formula; symmetry; method; result
trigonal Ni2SSe; P3m1, #156; LDA; "unit-cell volume 190.1 Å³; number of atoms in the cell 12; volume per atom 15.84 Å³"
kravtsovite (Ag2PdS); -; r2SCAN; "unit-cell volume 277.9 Å³; number of formula units Z 4; volume per atom 17.37 Å³"
NaLi3B4O8; P1; r2SCAN; "unit-cell volume 163.7 Å³; number of formula units Z 1; volume per atom 10.23 Å³"
monoclinic Ti3SiO6; P2_1/m, #11; r2SCAN+U; "unit-cell volume (Z = 2) 210.8 Å³; volume per atom 10.54 Å³"